Simulation summary

r2SCAN run on orthorhombic Sn3Pd5Ba2 [Ibam, orthorhombic] finished: average atomic basin volume of barium from Bader analysis = 25.6 Å^3, average atomic basin volume of palladium from Bader analysis = 23.1 Å^3, average atomic basin volume of tin from Bader analysis = 22.7 Å^3
r2SCAN run on rhombohedral Fe17Y2N3 [R-3m, rhombohedral] finished: average atomic basin volume of yttrium from Bader analysis = 14.3 Å^3, average atomic basin volume of iron from Bader analysis = 12.6 Å^3, average atomic basin volume of nitrogen from Bader analysis = 10.3 Å^3
r2SCAN run on monoclinic BaSbF6 [C2/m, monoclinic] finished: average atomic basin volume of barium from Bader analysis = 26.8 Å^3, average atomic basin volume of antimony from Bader analysis = 11.5 Å^3, average atomic basin volume of fluorine from Bader analysis = 18.1 Å^3
r2SCAN run on tetragonal In3AgY [I4mm, tetragonal] finished: average atomic basin volume of yttrium from Bader analysis = 19.6 Å^3, average atomic basin volume of silver from Bader analysis = 24.7 Å^3, average atomic basin volume of indium from Bader analysis = 25.7 Å^3
r²SCAN+rVV10 run on rhombohedral BiHgAs [R3m, rhombohedral] finished: average atomic basin volume of mercury from Bader analysis = 32.2 Å^3, average atomic basin volume of bismuth from Bader analysis = 30.1 Å^3, average atomic basin volume of arsenic from Bader analysis = 26.0 Å^3
r2SCAN run on orthorhombic GaInIrCa [Cmc21, orthorhombic] finished: average atomic basin volume of calcium from Bader analysis = 13.8 Å^3, average atomic basin volume of iridium from Bader analysis = 26.9 Å^3, average atomic basin volume of indium from Bader analysis = 23.4 Å^3, average atomic basin volume of gallium from Bader analysis = 18.6 Å^3
r2SCAN run on monoclinic GaZnAgMg2 [P21/m, monoclinic] finished: average atomic basin volume of magnesium from Bader analysis = 7.0 Å^3, average atomic basin volume of silver from Bader analysis = 31.2 Å^3, average atomic basin volume of zinc from Bader analysis = 23.0 Å^3, average atomic basin volume of gallium from Bader analysis = 22.2 Å^3
r²SCAN+rVV10 run on triclinic Cs4B9Se9 [P-1, triclinic] finished: average atomic basin volume of cesium from Bader analysis = 39.4 Å^3, average atomic basin volume of boron from Bader analysis = 7.3 Å^3, average atomic basin volume of selenium from Bader analysis = 37.6 Å^3
r²SCAN+U run on monoclinic UIn3Cl7 [Cm, monoclinic] finished: average atomic basin volume of indium from Bader analysis = 32.5 Å^3, average atomic basin volume of uranium from Bader analysis = 19.0 Å^3, average atomic basin volume of chlorine from Bader analysis = 32.5 Å^3
r²SCAN+rVV10 run on triclinic C24H28B2N4Ni [P-1, triclinic] finished: average atomic basin volume of nitrogen from Bader analysis = 11.2 Å^3, average atomic basin volume of hydrogen from Bader analysis = 6.9 Å^3, average atomic basin volume of nickel from Bader analysis = 10.1 Å^3, average atomic basin volume of boron from Bader analysis = 2.3 Å^3, average atomic basin volume of carbon from Bader analysis = 11.1 Å^3
r²SCAN+U run on CuBe2F6 [C2/c] finished: average atomic basin volume of copper from Bader analysis = 9.0 Å^3, average atomic basin volume of beryllium from Bader analysis = 1.3 Å^3, average atomic basin volume of fluorine from Bader analysis = 14.2 Å^3
r2SCAN run on monoclinic AlPdCa2O6 [P21/c, monoclinic] finished: average atomic basin volume of calcium from Bader analysis = 10.9 Å^3, average atomic basin volume of palladium from Bader analysis = 10.3 Å^3, average atomic basin volume of aluminum from Bader analysis = 3.2 Å^3, average atomic basin volume of oxygen from Bader analysis = 12.0 Å^3
r²SCAN+rVV10 run on orthorhombic K3AsS4 (potassium tetrathioarsenate) [Pnma, orthorhombic] finished: average atomic basin volume of potassium from Bader analysis = 21.7 Å^3, average atomic basin volume of arsenic from Bader analysis = 14.2 Å^3, average atomic basin volume of sulfur from Bader analysis = 35.2 Å^3
r2SCAN run on monoclinic AuPd4Sb [C2/m, monoclinic] finished: average atomic basin volume of palladium from Bader analysis = 15.6 Å^3, average atomic basin volume of gold from Bader analysis = 17.8 Å^3, average atomic basin volume of antimony from Bader analysis = 16.9 Å^3
r2SCAN run on Na2RuO4 [P21/c] finished: average atomic basin volume of sodium from Bader analysis = 8.4 Å^3, average atomic basin volume of ruthenium from Bader analysis = 10.6 Å^3, average atomic basin volume of oxygen from Bader analysis = 15.2 Å^3
r²SCAN+rVV10 run on orthorhombic CdFr2Se2 [Ibam, orthorhombic] finished: average atomic basin volume of francium from Bader analysis = 45.6 Å^3, average atomic basin volume of cadmium from Bader analysis = 19.9 Å^3, average atomic basin volume of selenium from Bader analysis = 42.3 Å^3